Calculated properties

According to DFT-r2SCAN, tetragonal SrPd4P2 [P42/mnm, No. 136] has a London penetration depth without defects in r2SCAN, with any correction for spin-orbit coupling of 66 nm, a coherence length without defects of 885 nm, a product of λ and the phonons' mean square energy in r2SCAN, with any correction for spin-orbit coupling of 151 meV² and a logarithmic mean energy of the phonons that couple in r2SCAN, with any correction for spin-orbit coupling of 12.7 meV.